Calculated properties

compound  symmetry  method  electric field gradient V_zz at Ti [×10²¹ V/m²]  (V_xx − V_yy)/V_zz at the Ti site  magnitude of the Ti quadrupole coupling constant [MHz]  highest nuclear quadrupole resonance frequency of titanium [MHz]
TiTa₈  I4/mmm  r²SCAN  0.35  0.01  2.11  0.452